Computed values

Compound & Symmetry & experimental value & Functional & Result \\
\hline
Pt1 Si1 Ta1 & Pnma & - & r²SCAN & lowest optical phonon at the zone centre (negative if imaginary) 44.63 cm⁻¹; mean linear thermal expansion coefficient at 300 K 8.190 10⁻⁶/K; mean Grüneisen parameter at 300 K 2.337; heat capacity at constant pressure at 300 K 70.14 J/(mol K); entropy at 298.15 K 98.91 J/(mol K) \\
TiV2Al2 & P4/mbm & - & r²SCAN & energy above hull 174 meV/atom; cohesive energy 4.43 eV/atom; states at Fermi level 0.60 per eV per atom; unenhanced Sommerfeld coefficient 7.10 mJ/(mol K²); density 4.39 g/cm³ \\
Sc1 Te4 & P4/mcc & - & r2SCAN+rVV10 & energy above hull 67 meV/atom; cohesive energy 3.50 eV/atom; states at Fermi level 0.36 per eV per atom; unenhanced Sommerfeld coefficient 4.20 mJ/(mol K²); density 5.91 g/cm³; formation energy with spin-orbit coupling -0.652 eV/atom \\
Sr2MgIn3Al4 & P-4m2 & - & r²SCAN & energy above hull 53 meV/atom; cohesive energy 2.99 eV/atom; states at Fermi level 0.21 per eV per atom; unenhanced Sommerfeld coefficient 5.0 mJ/(mol K²); density 4.32 g/cm³ \\
Co1 Mn3 P4 & Pm & - & PBEsol+DMFT & electronic heat capacity coefficient γ 22.784 mJ/(mol K²) \\
Ti2NbAl5 & I4/mmm & - & r²SCAN & energy above hull 29 meV/atom; cohesive energy 4.65 eV/atom; states at Fermi level 0.61 per eV per atom; unenhanced Sommerfeld coefficient 11.52 mJ/(mol K²); density 4.23 g/cm³ \\
Ag1 Bi1 Pd2 & P4/mmm & - & r²SCAN & energy above hull 71 meV/atom; cohesive energy 3.47 eV/atom; states at Fermi level 0.33 per eV per atom; unenhanced Sommerfeld coefficient 3.12 mJ/(mol K²); density 11.97 g/cm³; formation energy with spin-orbit coupling -0.089 eV/atom \\
Sr2Ca3Pt2 & C2/m & - & r²SCAN & energy above hull 37 meV/atom; cohesive energy 3.69 eV/atom; states at Fermi level 0.37 per eV per atom; unenhanced Sommerfeld coefficient 6.16 mJ/(mol K²); density 5.19 g/cm³; formation energy with spin-orbit coupling -0.632 eV/atom \\
Cu3 Ni2 & C2/m & - & PBEsol+DMFT & electronic heat capacity coefficient γ 14.650 mJ/(mol K²) \\
Ag1 Ge4 Te5 & I4/mmm & - & r2SCAN+rVV10 & energy above hull 40 meV/atom; cohesive energy 3.22 eV/atom; states at Fermi level 0.31 per eV per atom; unenhanced Sommerfeld coefficient 7.2 mJ/(mol K²); density 6.73 g/cm³; formation energy with spin-orbit coupling -0.021 eV/atom \\
In1 Mg2 Ru1 & Imm2 & - & r²SCAN & energy above hull 37 meV/atom; cohesive energy 3.15 eV/atom; states at Fermi level 0.22 per eV per atom; unenhanced Sommerfeld coefficient 2.12 mJ/(mol K²); density 6.27 g/cm³ \\
L12 TiRh₃ & - & Sommerfeld coefficient = 11.4 mJ/(mol K²) (low-temperature specific heat) & r²SCAN & superconducting gap 0.086 meV; London penetration depth 38 nm; coherence length 860 nm; Sommerfeld coefficient with phonon enhancement 11 mJ/(K² mol of formula units); states of both spins at Fermi level 0.82 per eV per atom; plasma energy 6.2 eV \\
B1 Ga2 Mg3 Ru3 & P6̄2m & - & r²SCAN & energy above hull 54 meV/atom; cohesive energy 4.25 eV/atom; states at Fermi level 0.47 per eV per atom; unenhanced Sommerfeld coefficient 9.99 mJ/(mol K²); density 7.01 g/cm³ \\
Np2AuSb4 & P-4m2 & - & r2SCAN+rVV10 & energy above hull 0.0 meV/atom; cohesive energy 4.20 eV/atom; states at Fermi level 0.59 per eV per atom; unenhanced Sommerfeld coefficient 9.73 mJ/(mol K²); density 10.25 g/cm³; formation energy with spin-orbit coupling -0.620 eV/atom \\
Ge3 Ta3 V2 & P6₃/mcm & - & r²SCAN & energy above hull 5 meV/atom; cohesive energy 6.04 eV/atom; states at Fermi level 0.62 per eV per atom; unenhanced Sommerfeld coefficient 11.68 mJ/(mol K²); density 11.71 g/cm³; formation energy with spin-orbit coupling -0.442 eV/atom \\
Cd2TeSe & I-42d & - & r2SCAN+rVV10 & vibrational entropy (50 K) 38.8 J/(mol K); vibrational entropy (100 K) 83.2 J/(mol K); vibrational entropy (200 K) 143.6 J/(mol K); vibrational entropy (298 K) 181.6 J/(mol K); vibrational entropy (600 K) 250.4 J/(mol K); vibrational entropy (1000 K) 300.8 J/(mol K) \\